First-principles data

compound; space group; functional; remark; result
RuCuCo; Imm2; GGA-PBE; another spin order may be lower; net moment 1.28 μB/formula unit
hexagonal Mg3Ta2B10; P6/mmm; GGA-PBE; -; magnetic moment per formula unit 0.00 μB
trigonal ScAlNb2Te6; P3m1; r²SCAN+rVV10; the magnetic order is undecided; M_tot 0.46 μB per formula unit
monoclinic thulium disilicate; C2/m; r²SCAN; 4f moments left out; net magnetic moment 0.00 μB per formula unit
K2NaNb2O2(PO4)3; Cc; r²SCAN; -; magnetic moment 0.00 μB per formula unit
orthorhombic CuC6O2NH4; Fdd2; r²SCAN+rVV10; -; net magnetic moment 0.00 μB/formula unit
trigonal CuNiTe2; P-3m1; r²SCAN; -; magnetic moment 0.00 μB/formula unit
AcMn2As2; I4/mmm; r²SCAN; -; magnetic moment 0.00 μB per formula unit
tetragonal YNbGe; P4/nmm; r²SCAN; -; M_tot per f.u. 0.70 μ_B
Na2NiAlO4; C2/m; r²SCAN+U; -; M_tot 0.00 μB per formula unit
orthorhombic Ca2AgSi3; Fmmm; r²SCAN; -; magnetic moment 0.00 μB/formula unit
monoclinic MoO3·H2O; P21; r²SCAN; -; net moment 0.00 μB/formula unit
orthorhombic MnFePtCo5; Pmmm; GGA-PBEsol; another spin order may be lower; total spin moment 14.10 μB/formula unit
orthorhombic BaAuPb3; Cmmm; r²SCAN; -; total magnetic moment 0.00 μB per formula unit
orthorhombic Ba2La3Cr3Ti2O15; Cmmm; r²SCAN+U; -; total magnetic moment per formula unit 0.00 μB
monoclinic KMn4O8; C2/m; PBE+U; -; net moment 13.0 μB/formula unit
monoclinic BeTa2Sb2O9; C2/c; r²SCAN; -; M_tot 0.00 μB per formula unit
tetragonal Tl2PbNpF8; I-4m2; r²SCAN+U; -; net moment per formula unit 3.0 μB
CoFe5(PO4)6; R3; r²SCAN+U; -; total magnetic moment per formula unit 1.00 μB
CsLa2Ir6Al2As4; I4/mmm; r²SCAN; -; total magnetic moment 0.00 μB per formula unit
orthorhombic ScThO3; Pnma; r²SCAN+rVV10; -; total magnetic moment per formula unit 0.94 μB
tetragonal EuIr3P; I4mm; r²SCAN; -; total magnetic moment 5.97 μB/formula unit
monoclinic Mn2Te2Se; C2/c; r²SCAN+rVV10; -; magnetic moment per formula unit 0.00 μB
cubic Co2GaGe; Fm-3m; r²SCAN; -; net moment per formula unit 1.45 μB